First-principles data

Within r2SCAN+rVV10, O$_3$Te [No. 12] is found to have a mean Bader effective charge Q$_B$ of Te of 3.38 e and a mean Bader effective charge Q$_B$ of O of -1.13 e. the Y-Zr-Ru compound YZrRu [No. 189] was studied in DFT (r2SCAN), where its mean Bader effective charge Q$_B$ of Y equals 1.50 e, its mean Bader effective charge Q$_B$ of Zr equals 0.99 e and its mean Bader effective charge Q$_B$ of Ru equals -2.49 e. Within DFT (r2SCAN), the niobium chromium boride Nb$_3$CrB$_7$ [No. 63] is found to have a mean Bader effective charge Q$_B$ of Nb of 1.40 e, a mean Bader effective charge Q$_B$ of Cr of 0.85 e and a mean Bader effective charge Q$_B$ of B of -0.72 e. Mo2IrPd [Pmm2] was studied in DFT (r2SCAN), where its mean Bader effective charge Q$_B$ of Mo equals 0.75 e, its mean Bader effective charge Q$_B$ of Ir equals -0.92 e and its mean Bader effective charge Q$_B$ of Pd equals -0.59 e. Within r2SCAN+rVV10, SeSn$_2$Te$_2$ [No. 166] is found to have a mean Bader effective charge Q$_B$ of Sn of 0.85 e, a mean Bader effective charge Q$_B$ of Te of -0.46 e and a mean Bader effective charge Q$_B$ of Se of -0.79 e. C$_6$H$_{16}$N$_2$O$_{10}$Te$_2$V$_2$ [No. 2] was studied in r2SCAN+rVV10, where its mean Bader effective charge Q$_B$ of N equals -1.14 e, its mean Bader effective charge Q$_B$ of H equals 0.18 e, its mean Bader effective charge Q$_B$ of V equals 2.24 e, its mean Bader effective charge Q$_B$ of C equals 0.18 e, its mean Bader effective charge Q$_B$ of O equals -1.11 e and its mean Bader effective charge Q$_B$ of Te equals 2.46 e. Ti5Mo3 [Pmm2] was studied in DFT (r2SCAN), where its mean Bader effective charge Q$_B$ of Ti equals 0.67 e and its mean Bader effective charge Q$_B$ of Mo equals -1.11 e. the lithium manganese tin oxide Li$_2$MnSn$_3$O$_8$ [No. 166] was studied in r2SCAN+U, where its mean Bader effective charge Q$_B$ of Li equals 0.91 e, its mean Bader effective charge Q$_B$ of Mn equals 1.52 e, its mean Bader effective charge Q$_B$ of Sn equals 2.50 e and its mean Bader effective charge Q$_B$ of O equals -1.36 e. Within DFT (r2SCAN), the Ca-Mg-Pd-Ga compound CaMgPd$_2$Ga$_2$ [No. 164] is found to have a mean Bader effective charge Q$_B$ of Ca of 1.44 e, a mean Bader effective charge Q$_B$ of Mg of 1.59 e, a mean Bader effective charge Q$_B$ of Pd of -1.31 e and a mean Bader effective charge Q$_B$ of Ga of -0.20 e. Within DFT (r2SCAN), the calcium zirconium titanium arsenide Ca$_2$ZrTiAs$_4$ [No. 10] is found to have a mean Bader effective charge Q$_B$ of Ca of 1.40 e, a mean Bader effective charge Q$_B$ of Zr of 1.82 e, a mean Bader effective charge Q$_B$ of Ti of 1.59 e and a mean Bader effective charge Q$_B$ of As of -1.55 e. Within DFT (r2SCAN), the Ti-Co-Ni compound Ti$_6$Co$_2$Ni [No. 69] is found to have a mean Bader effective charge Q$_B$ of Co of -1.41 e and a mean Bader effective charge Q$_B$ of Ni of -1.46 e. Within DFT (r2SCAN), the Ca-Ag-Ga compound Ca$_2$Ag$_3$Ga$_2$ [No. 12] is found to have a mean Bader effective charge Q$_B$ of Ca of 1.38 e, a mean Bader effective charge Q$_B$ of Ag of -0.61 e and a mean Bader effective charge Q$_B$ of Ga of -0.46 e. Within DFT (r2SCAN), the Sr-La-Ir compound SrLa$_8$Ir$_5$ [No. 12] is found to have a mean Bader effective charge Q$_B$ of Sr of 0.37 e, a mean Bader effective charge Q$_B$ of La of 1.13 e and a mean Bader effective charge Q$_B$ of Ir of -1.89 e. the Sc-Ag-Ga compound Sc$_3$AgGa [No. 63] was studied in DFT (r2SCAN), where its mean Bader effective charge Q$_B$ of Sc equals 1.21 e, its mean Bader effective charge Q$_B$ of Ag equals -1.60 e and its mean Bader effective charge Q$_B$ of Ga equals -1.75 e. Ba4Sm2Cu2O9 [P-4n2] was studied in r2SCAN+U, where its mean Bader effective charge Q$_B$ of Ba equals 1.51 e, its mean Bader effective charge Q$_B$ of Sm equals 2.13 e, its mean Bader effective charge Q$_B$ of Cu equals 1.03 e and its mean Bader effective charge Q$_B$ of O equals -1.37 e. the barium phosphide Ba$_4$P$_3$ [No. 55] was studied in r2SCAN+rVV10, where its mean Bader effective charge Q$_B$ of Ba equals 1.27 e and its mean Bader effective charge Q$_B$ of P equals -1.69 e. Zr5NiPb3 [P63/mcm] was studied in DFT (r2SCAN), where its mean Bader effective charge Q$_B$ of Zr equals 1.22 e, its mean Bader effective charge Q$_B$ of Ni equals -1.51 e and its mean Bader effective charge Q$_B$ of Pb equals -1.53 e. LiMg2In3 [Cmmm] was studied in DFT (r2SCAN), where its mean Bader effective charge Q$_B$ of Li equals 0.87 e, its mean Bader effective charge Q$_B$ of Mg equals 1.44 e and its mean Bader effective charge Q$_B$ of In equals -1.25 e. the potassium copper protactinium telluride KCuPaTe$_3$ [No. 63] was studied in r2SCAN+rVV10, where its mean Bader effective charge Q$_B$ of K equals 0.81 e, its mean Bader effective charge Q$_B$ of Cu equals 0.15 e, its mean Bader effective charge Q$_B$ of Pa equals 1.89 e and its mean Bader effective charge Q$_B$ of Te equals -0.95 e. Within DFT (r2SCAN), As$_4$HfNi$_4$TiZr [No. 6] is found to have a mean Bader effective charge Q$_B$ of Hf of 1.68 e, a mean Bader effective charge Q$_B$ of Zr of 1.65 e, a mean Bader effective charge Q$_B$ of Ti of 1.40 e, a mean Bader effective charge Q$_B$ of Ni of -0.20 e and a mean Bader effective charge Q$_B$ of As of -0.99 e. Within DFT (r2SCAN), the neodymium cobalt germanide NdCoGe$_2$ [No. 63] is found to have a mean Bader effective charge Q$_B$ of Nd of 1.54 e, a mean Bader effective charge Q$_B$ of Co of -0.44 e and a mean Bader effective charge Q$_B$ of Ge of -0.55 e. the Mn-Pt-Ga compound MnPt$_2$Ga$_2$ [No. 59] was studied in DFT (r2SCAN), where its mean Bader effective charge Q$_B$ of Mn equals 0.98 e, its mean Bader effective charge Q$_B$ of Pt equals -1.15 e and its mean Bader effective charge Q$_B$ of Ga equals 0.67 e. Within DFT (r2SCAN), fcc La [Fm-3m] is found to have a mean Bader effective charge Q$_B$ of La of 0.00 e. the barium copper zinc antimonide Ba$_3$Cu$_2$Zn$_2$Sb$_4$ [No. 164] was studied in r2SCAN+rVV10, where its mean Bader effective charge Q$_B$ of Ba equals 1.29 e, its mean Bader effective charge Q$_B$ of Cu equals -0.22 e, its mean Bader effective charge Q$_B$ of Zn equals 0.35 e and its mean Bader effective charge Q$_B$ of Sb equals -1.03 e. Within DFT (r2SCAN), the Sr-Zn-In compound SrZnIn$_3$ [No. 63] is found to have a mean Bader effective charge Q$_B$ of Sr of 1.39 e, a mean Bader effective charge Q$_B$ of Zn of -0.40 e and a mean Bader effective charge Q$_B$ of In of -0.33 e. Within DFT (r2SCAN), the Zr-Nb-Bi compound ZrNbBi [No. 139] is found to have a mean Bader effective charge Q$_B$ of Zr of 1.18 e, a mean Bader effective charge Q$_B$ of Nb of 0.21 e and a mean Bader effective charge Q$_B$ of Bi of -1.39 e. the titanium iron phosphide Ti$_6$FeP$_2$ [No. 189] was studied in DFT (r2SCAN), where its mean Bader effective charge Q$_B$ of Ti equals 1.06 e, its mean Bader effective charge Q$_B$ of Fe equals -2.33 e and its mean Bader effective charge Q$_B$ of P equals -2.03 e. Within DFT (r2SCAN), the iridium telluride IrTe$_2$ [No. 12] is found to have a mean Bader effective charge Q$_B$ of Ir of -0.40 e and a mean Bader effective charge Q$_B$ of Te of 0.20 e. the yttrium bismuth sulfide YBi$_3$S$_6$ [No. 11] was studied in r2SCAN+rVV10, where its mean Bader effective charge Q$_B$ of Y equals 2.04 e, its mean Bader effective charge Q$_B$ of Bi equals 1.36 e and its mean Bader effective charge Q$_B$ of S equals -1.02 e. Within r2SCAN+rVV10, the strontium gallium telluride SrGa$_2$Te$_4$ [No. 87] is found to have a mean Bader effective charge Q$_B$ of Sr of 1.56 e, a mean Bader effective charge Q$_B$ of Ga of 0.70 e and a mean Bader effective charge Q$_B$ of Te of -0.74 e. Within DFT (r2SCAN), the palladium selenide Pd$_{17}$Se$_{15}$ [No. 221] is found to have a mean Bader effective charge Q$_B$ of Pd of 0.18 e and a mean Bader effective charge Q$_B$ of Se of -0.20 e. Within r2SCAN+rVV10, AlBrS$_4$Sb$_2$ [No. 12] is found to have a mean Bader effective charge Q$_B$ of Al of 2.35 e, a mean Bader effective charge Q$_B$ of Sb of 1.32 e, a mean Bader effective charge Q$_B$ of S of -1.10 e and a mean Bader effective charge Q$_B$ of Br of -0.60 e.